Task: estimate the DFT (r2SCAN) result for the 121Sb Mössbauer parameters of GaSb<sub>3</sub>P<sub>6</sub>O<sub>24</sub> (space group R3).
Answer: mean IS (vs. InSb) 9.85 mm/s

Q: What does r2SCAN+rVV10 give for the 121Sb Mössbauer parameters of ZnCa<sub>2</sub>Sb<sub>2</sub> (space group Pnma)?
A: The mean IS (vs. InSb) is 1.23 mm/s.

Task: estimate the DFT (r2SCAN) result for the 121Sb Mössbauer parameters of Pd<sub>6</sub>Nd<sub>3</sub>Sb<sub>5</sub> (space group Pmmn).
Answer: mean IS (vs. InSb) 1.33 mm/s

Task: estimate the DFT (r2SCAN) result for the 121Sb Mössbauer parameters of Ir<sub>4</sub>Ta<sub>3</sub>LiSb<sub>4</sub> (space group I-42m).
Answer: mean IS (vs. InSb) 2.83 mm/s